{"compound": "Y2.167In3.833WO12", "space_group": "R-3", "system": "random alloy", "method": "HSE06", "theoretical band gap [eV]": 4.1}
{"compound": "Zn₆S₃Te₂Se", "space_group": "C2, no. 5", "method": "PBEsol", "remark": "doubtful", "static dielectric constant κ": 11}
{"compound": "bismuth oxide fluoride", "space_group": "Pnma, no. 62", "measured": "BiOF (zavaritskite, P4/nmm): refractive index 2.213 (at 589 nm, in the basal plane), refractive index 2.213 (at 589 nm)", "method": "r2SCAN+rVV10 shifted to the HSE06 gap", "n (E ∥ a, λ = 589 nm)": 2.20, "nb(589 nm)": 2.28, "n (E ∥ c, λ = 589 nm)": 2.18}
{"compound": "gallium monosulfide", "space_group": "C2/m, no. 12", "method": "r2SCAN+rVV10 shifted to the HSE06 gap", "direct optical absorption onset E_onset at 1 μm⁻¹ [eV]": 2.90, "theoretical absorption threshold measured from the band-gap energy [eV]": 0.16, "direct optical absorption onset E_onset at 10 μm⁻¹ [eV]": 3.74, "absorption coefficient at 589 nm from direct transitions [per μm]": 0.00, "ideal solar cell efficiency η (thickness L = 0.5 μm, direct absorption) [%]": 5.5}